Mo8 Ta1 [I4/mmm, tetragonal] by r²SCAN -> V/N 15.9 Å³ per atom
ScGeSbTe4 [R3m] by rVV10 -> elastic constant C33 45.98 GPa, elastic constant C44 26.10 GPa, isotropic Poisson ratio (VRH) 0.251
F6 Pt1 Zn1 [R-3, rhombohedral], substitutional Li on the Zn site (Li_{Zn}) by r²SCAN with HSE06 band edges (remark: further charges may be stable) -> emission bandwidth at room temperature for electron capture by a center of charge 0 0.60 eV
Gd3Si5/Si (001), with In segregation by r²SCAN -> interface energy 1.15 J/m²
Ca1 Sb2 Zn2 [P-3m1, trigonal] by r²SCAN+rVV10 -> electron effective mass m* 0.14 m_0
Cl2 I2 Pb1 Tl2 [I4/mmm, tetragonal] by r²SCAN+rVV10 -> distance to the convex hull 81 meV per atom, E_coh per atom 2.87 eV atom⁻¹, density ρ 5.85 g/cm3, formation energy with SOC -0.869 eV atom⁻¹
Ca2 Ga3 Rh2 Sn1 [Cm, monoclinic] by r²SCAN -> volume-specific absorption cross-section σ_abs/V of a small sphere in H₂O (400–700 nm) 24 μm²/μm³, volume-specific absorption cross-section σ_abs/V of a small sphere in H₂O (700–1350 nm) 5.6 μm²/μm³
Co3 O14 P4 [P2_1/c, monoclinic] by r²SCAN+U -> phonon mean free path at 50% cumulative lattice thermal conductivity at room temperature (BTE, r2SCAN+U) 17.4 nm, relative weight of four-phonon processes in the scattering of heat-conducting phonons at room temperature (r2SCAN+U Boltzmann transport) 7.9 %
Co1 Ga1 Mn2 N1 [C2/m, monoclinic] by r²SCAN -> elastic stiffness constant C11 232 GPa, elastic stiffness constant C12 92.3 GPa, elastic stiffness constant C13 73.2 GPa, elastic stiffness constant C22 237 GPa, elastic stiffness constant C23 83.2 GPa, elastic stiffness constant C33 260 GPa
Al3 As1 Ga1 Sb3 [Pmm2, orthorhombic], +1.5% (100) biaxial strain, out-of-plane dimension fixed by GGA-PBEsol (remark: without LO-TO splitting) -> highest Γ-point phonon frequency 330 1/cm
Al1 In1 Sb2 [P-4m2, tetragonal] by r²SCAN -> E_form -0.25 eV atom⁻¹
Co3 Ge1 [Cmcm, orthorhombic] by r²SCAN -> Vzz(Ge) 5.41 ×10²¹ V/m², EFG asymmetry parameter η at the Ge site 0.50, abs(CQ) for Ge 25.6 MHz, Ge NQR frequency ν_NQR (highest line) 4.18 MHz
V3S2 [I4/mmm] by r²SCAN+rVV10 -> average interband ε₂ between 800 and 2500 nm 27
Ba1 Ca1 Mg1 [I4mm, tetragonal], +1% isotropic strain within the (110) plane by PET-OMat-S (machine-learned potential) -> softest optical mode frequency at q = 0 (negative if unstable) 79.97 1/cm
Cd2 Pb1 Se4 Sn1 [Pmm2, orthorhombic] by PET-OMAD-S (machine-learned potential) -> V/N 24.8 Å³ per atom
Co3 Cu1 Ta2 [R-3m, rhombohedral] by PET-OMat-S (machine-learned potential) -> bulk modulus B0 210 GPa
Ag1 Cd2 In1 S4 [I-42m, tetragonal], substitutional Y on the Cd site (Y_{Cd}), in the growth regime where the defect forms most readily by r²SCAN+rVV10 with HSE06 band edges -> midgap formation energy 1.03 eV
Al3 Au2 Cu1 Hf3 [P-62m, hexagonal] by r²SCAN (remark: metallic, and in good metals electrons carry most of the heat) -> bulk/shear modulus ratio 2.01, speed of longitudinal sound waves 4.69 km/s, transverse elastic wave velocity vt 2.56 km/s, average sound speed v_avg 2.86 km/s, Debye temperature θD 328 K, amorphous limit of the lattice thermal conductivity 0.81 W/(m K)
Zn2PI [I-42d] by r²SCAN+rVV10 -> nearest-neighbour bond length d(Zn–P) 2.28 Å, nearest-neighbour bond length d(Zn–I) 2.87 Å
C19H13BrO [P-1, triclinic] by r²SCAN+rVV10 -> Bader partial charge averaged over C sites 0.02 e, Bader partial charge averaged over H sites 0.07 e, Bader partial charge averaged over O sites -1.19 e, Bader partial charge averaged over Br sites -0.10 e
Pnnm In4Se3(100) on P-4m2 AlGaAs2(001) [zincblende (100)], fit 2 by r²SCAN+rVV10 with HSE06 band edges -> VBM of the film relative to the substrate 0.494 eV, CBM of the film relative to the substrate -0.633 eV
Au1 Ni2 Pt6 [C2/m, monoclinic] by r²SCAN -> Vzz(Ni) -0.53 ×10²¹ V/m², abs(CQ) for Ni 2.09 MHz, Ni NQR frequency ν_NQR (highest line) 1.05 MHz
Pt2 Sn1 U2 [P4/mbm, tetragonal] by r²SCAN (remark: doubtful: it includes the strain energy of another functional's geometry) -> E_form -0.80 eV atom⁻¹
Cr1 Cu1 Mn1 O4 [Imma, orthorhombic] by r²SCAN+U -> density ρ 5.40 g/cm3, total density of states (TDOS) at EF 0.09 per eV per atom
Cl4 Li2 Pb1 [I-42d, tetragonal] by r²SCAN -> computed direct band gap with SOC 3.70 eV
Fe1 Ga2 Ti2 [P4/mbm, tetragonal] by GGA-PBEsol -> V/N 14.7 Å³ per atom
Ag1 Al4 Pt3 Sr2 [P-4m2, tetragonal], neutral Sr vacancy (V_{Sr}), 30-atom supercell by OFR2 -> density of states within about 0.4 eV of the Fermi energy 0.496 states/eV per atom
tetragonal LaOF (100)/CaFe2O4-type SrY2O4 (001) heterostructure by r²SCAN+rVV10 with HSE06 band edges -> VBM of the film relative to the substrate -0.55 eV, CBM of the film relative to the substrate 0.55 eV
mercury gallium selenide [P-42m, tetragonal] by HISS -> softest optical mode frequency at q = 0 (negative if unstable) 47.41 1/cm
Cs2 H6 In1 Na1 [Fm-3m, cubic] by r²SCAN -> V/N 17.4 Å³ per atom
Ba2 Ga1 Li1 S4 [P2_1/m, monoclinic] by r²SCAN+rVV10 -> elastic stiffness constant C44 25.3 GPa, elastic stiffness constant C55 36.3 GPa, elastic stiffness constant C66 11.5 GPa, elastic stiffness constant C15 -10.6 GPa, elastic stiffness constant C25 2.0 GPa, elastic stiffness constant C35 6.2 GPa
BaMg2S3 [Immm], at 300 K by r²SCAN -> ω at 50% κph accumulation 64 1/cm, ω at 90% κph accumulation 244 1/cm